Calculated properties

Formula & Symmetry & System & Theory & Remark & Result \\
\hline
InMg2N4Sb & Pmn21, #31 & v_{Mg}, assuming phase equilibrium with the bulk decomposition products & r2SCAN with HSE06 band edges & further charges may be stable & formation energy E_f of the defect with charge +4 for a Fermi level at the top of the valence band 2.48 eV; formation energy E_f of the defect with charge +3 for a Fermi level at the top of the valence band 2.47 eV; formation energy E_f of the defect with charge +2 for a Fermi level at the top of the valence band 2.78 eV; formation energy E_f of the defect with charge +1 for a Fermi level at the top of the valence band 4.13 eV; formation energy E_f of the defect with charge 0 for a Fermi level at the top of the valence band 5.24 eV \\
La3O6Y & R-3, #148 & Mg_{Y}, at (0, 0, 0) on Wyckoff site 3a, growth optimized to form this defect & r2SCAN with HSE06 band edges & - & formation energy E_f of the defect with charge +1 for a Fermi level at the top of the valence band 1.23 eV; formation energy E_f of the defect with charge 0 for a Fermi level at the top of the valence band 1.97 eV; formation energy E_f of the defect with charge -1 for a Fermi level at the top of the valence band 3.03 eV \\
CaMg(AsO4)F & C2/c & Mo on As's site, in the growth that favours it most & r2SCAN with HSE06 band edges & - & formation energy E_f of the defect with charge +1 for a Fermi level at the top of the valence band -3.30 eV; formation energy E_f of the defect with charge 0 for a Fermi level at the top of the valence band 1.25 eV; formation energy E_f of the defect with charge -1 for a Fermi level at the top of the valence band 7.23 eV \\
SSe4Zn5 & R3m, #160 & Li_{Zn}, at (0, 0, 0) on Wyckoff site 3a, growth optimized to form this defect & r2SCAN with HSE06 band edges & - & formation energy E_f of the defect with charge +1 for a Fermi level at the top of the valence band 1.60 eV; formation energy E_f of the defect with charge 0 for a Fermi level at the top of the valence band 0.83 eV; formation energy E_f of the defect with charge -1 for a Fermi level at the top of the valence band 0.94 eV \\
LuNbO4 & P2/c, #13 & O_{i}, Δμ at the growth limit of lowest defect ΔHf & r2SCAN with HSE06 band edges & - & formation energy E_f of the defect with charge +2 for a Fermi level at the top of the valence band 1.12 eV; formation energy E_f of the defect with charge +1 for a Fermi level at the top of the valence band 1.72 eV; formation energy E_f of the defect with charge 0 for a Fermi level at the top of the valence band 2.65 eV; formation energy E_f of the defect with charge -1 for a Fermi level at the top of the valence band 5.36 eV; formation energy E_f of the defect with charge -2 for a Fermi level at the top of the valence band 7.71 eV \\
Bi2Hf2PdRu & I-42d, #122 & Te_{Bi}, Δμ at the growth limit of lowest defect ΔHf & r2SCAN with HSE06 band edges & further charges may be stable & formation energy E_f of the defect with charge +1 for a Fermi level at the top of the valence band 0.39 eV; formation energy E_f of the defect with charge 0 for a Fermi level at the top of the valence band 0.93 eV \\
Sr2Zr3O8 & C2/m & interstitial O, in the growth that favours it most & r2SCAN with HSE06 band edges & further charges may be stable & formation energy E_f of the defect with charge 0 for a Fermi level at the top of the valence band 1.79 eV; formation energy E_f of the defect with charge -2 for a Fermi level at the top of the valence band 6.89 eV \\
MgMoO6Sr2 & I4/m, #87 & Mo_{Mg}, Δμ at the growth limit of lowest defect ΔHf & r2SCAN with HSE06 band edges & further charges may be stable & formation energy E_f of the defect with charge +4 for a Fermi level at the top of the valence band -12.66 eV; formation energy E_f of the defect with charge +3 for a Fermi level at the top of the valence band -9.69 eV; formation energy E_f of the defect with charge +2 for a Fermi level at the top of the valence band -6.27 eV; formation energy E_f of the defect with charge +1 for a Fermi level at the top of the valence band -3.17 eV \\
Pb2NbO2(SeO3)2Cl & P21 & N on O's site, site 2a at 0.44 0.22 0.37, in the growth that favours it most & r2SCAN with HSE06 band edges & further charges may be stable & formation energy E_f of the defect with charge +3 for a Fermi level at the top of the valence band 0.13 eV; formation energy E_f of the defect with charge +2 for a Fermi level at the top of the valence band 1.62 eV; formation energy E_f of the defect with charge +1 for a Fermi level at the top of the valence band 3.37 eV; formation energy E_f of the defect with charge 0 for a Fermi level at the top of the valence band 4.21 eV; formation energy E_f of the defect with charge -1 for a Fermi level at the top of the valence band 5.62 eV \\
AlGa7O12 & P-1, #2 & Cl_{O}, most favourable growth environment for this defect, position 2i, (x, y, z) = (0.2, 0.47, 0.7) & r2SCAN with HSE06 band edges & further charges may be stable & formation energy E_f of the defect with charge +1 for a Fermi level at the top of the valence band -1.79 eV; formation energy E_f of the defect with charge 0 for a Fermi level at the top of the valence band 2.55 eV \\
stannite Cu2GeHgS4 & - & v_{Cu}, Δμ at the growth limit of lowest defect ΔHf & r2SCAN with HSE06 band edges & - & formation energy E_f of the defect with charge 0 for a Fermi level at the top of the valence band 0.78 eV; formation energy E_f of the defect with charge -1 for a Fermi level at the top of the valence band 0.82 eV \\
Ga5O12Sc3 & Ia-3d, #230 & F_{O}, Δμ at the growth limit of lowest defect ΔHf & r2SCAN with HSE06 band edges & further charges may be stable & formation energy E_f of the defect with charge +1 for a Fermi level at the top of the valence band -2.75 eV \\
Zn3TeS2 & Cc & Zn vacancy, site 4a at 0.04 0.24 0.5, in the growth that favours it most & r2SCAN with HSE06 band edges & - & formation energy E_f of the defect with charge +2 for a Fermi level at the top of the valence band 1.83 eV; formation energy E_f of the defect with charge +1 for a Fermi level at the top of the valence band 2.75 eV; formation energy E_f of the defect with charge 0 for a Fermi level at the top of the valence band 2.46 eV; formation energy E_f of the defect with charge -1 for a Fermi level at the top of the valence band 2.58 eV; formation energy E_f of the defect with charge -2 for a Fermi level at the top of the valence band 3.65 eV \\
Li3NbO4 & P2/c, #13 & Mn_{Li}, Wyckoff position 2f (0.5, 0.87, 0.25), growth conditions most favorable for the defect & r2SCAN with HSE06 band edges & further charges may be stable & formation energy E_f of the defect with charge +3 for a Fermi level at the top of the valence band -8.89 eV; formation energy E_f of the defect with charge +2 for a Fermi level at the top of the valence band -6.37 eV; formation energy E_f of the defect with charge +1 for a Fermi level at the top of the valence band -3.33 eV \\
6H-perovskite Ba3MgO9Sb2 & - & K_{Ba}, defect at 4f (1/3, 2/3, 0.09), optimal synthesis conditions for its formation & r2SCAN with HSE06 band edges & further charges may be stable & formation energy E_f of the defect with charge +1 for a Fermi level at the top of the valence band 2.22 eV; formation energy E_f of the defect with charge 0 for a Fermi level at the top of the valence band 1.49 eV; formation energy E_f of the defect with charge -1 for a Fermi level at the top of the valence band 2.27 eV \\
FMoO4Tm & C2/m, #12 & Cl_{O}, most favourable growth environment for this defect, position 4i, (x, y, z) = (0.26, 0, 0.45) & r2SCAN with HSE06 band edges & further charges may be stable & formation energy E_f of the defect with charge +1 for a Fermi level at the top of the valence band -1.54 eV; formation energy E_f of the defect with charge 0 for a Fermi level at the top of the valence band 2.07 eV \\